First-principles data

When Mg2PbCl6 in P-31m is calculated with DFT-HSE06, the lattice constant a is 6.496 Å, the c-axis length is 6.255 Å, the D_calc is 3.403 g cm⁻³, the mean nearest-neighbor separation is 2.551 Å, the minimum first-shell distance around Mg is 2.504 Å and the largest Mg–ligand distance in the first coordination shell is 2.504 Å. We ran DFT-r2SCAN on ScFe3C in Pm-3m and found that its cell volume per atom is 12 Å³/atom. We ran DFT-HSE06 on the (100) face of MgZnSe2 in Pmn21 (10.2 Å thick) and found that its surface electron affinity χ is 3.3 eV. When C12H11BNF3 in P1 is calculated with r²SCAN+rVV10, the D_calc is 1.45 g cm⁻³, the decomposition energy ΔE_d (compound minus competing phases) is 439 meV/atom and the E_coh per atom is 4.90 eV/atom. We ran r²SCAN+SOC on K2NaGaP2 in Ibam and found that its undoped thermopower at 900 K with ∇T along a is -234 μV/K, its intrinsic Seebeck coefficient along the b axis at 900 K is -913 μV/K and its thermoelectric power of the undoped crystal parallel to the c axis at 900 K is -764 μV/K. We ran DFT-r2SCAN on Ta2Ir3Co3 in P-6m2 and found that its D_calc is 17.10 g cm⁻³, its mean nearest-neighbor separation is 2.631 Å, its lattice constant a is 5.412 Å, its c-axis length is 4.271 Å and its average distance from the Ta site to its 12 nearest neighbors is 2.689 Å. When cubic LaB6(111) on a trigonal La2O3(0001) substrate is calculated with r²SCAN+rVV10 (remark: this method failed a lab check: work of separation), the ideal work of separation (W_sep) is 0.918 J/m2. We ran r²SCAN+rVV10 on Rb4Ce3ScS8 in R-3m and found that its first-neighbor distance r(Sc–S) is 2.68 Å, its first-neighbor distance r(Ce–S) is 2.84 Å and its first-neighbor distance r(Rb–S) is 3.29 Å. When Na6MnI2Br6 in Fm-3m is calculated with r²SCAN+U+rVV10 shifted to the HSE06 gap, the lowest photon energy with direct absorption coefficient α_dir ≥ 10 μm⁻¹ is 5.62 eV, the direct-transition absorption coefficient α(589 nm) is 0.00 per μm and the ideal PCE at 0.5 μm absorber thickness (direct transitions only) is 0.0 %. When amorphous SiO2/HfO2 with a mixed-oxide dipole layer (75% Na, 25% Ba) is calculated with DFT-r2SCAN (remark: a learned potential made the glass), the added thickness is 2.00 Å and the ΔE per cation vs. crystalline oxide is -1.28 eV. We ran r²SCAN+rVV10 on Y6PdBr10 in P-1 and found that its C44 is 14.0 GPa, its C55 is 12.8 GPa, its C66 is 13.5 GPa, its C14 is 0.7 GPa, its C15 is 0.5 GPa and its C16 is -0.6 GPa. When MoPtSi in Pnma is calculated with DFT-r2SCAN, the ρλ figure of merit along the worst transport axis is 29.4 ×10⁻¹⁶ Ω m². When C15 TiCr2 is calculated with DFT-PBEsol, the formation energy is -0.1 eV/atom. When AuHg3Br in R-3m is calculated with r²SCAN+rVV10, the electric field gradient (EFG) V_zz at bromine nuclei is 13.6 ×10²¹ V/m², the η of the EFG at Br is 0.00, the magnitude of the Br quadrupole coupling constant is 102 MHz and the highest-frequency Br NQR line is 50.9 MHz. When NbMoSi3C5 in P3m1 is calculated with SevenNet-l3i5 (machine-learned potential), the stiffness matrix element C11 is 278.6 GPa, the stiffness matrix element C12 is 102.6 GPa, the stiffness matrix element C13 is 126.9 GPa, the stiffness matrix element C33 is 302.7 GPa and the stiffness matrix element C44 is -29.00 GPa. We ran r²SCAN+rVV10 with HSE06 band edges on antifluorite Li2O(111) covered by rock-salt CdO(100) and found that its valence band offset of CdO with respect to Li2O is 0.30 eV and its conduction band offset of CdO with respect to Li2O is -5.49 eV.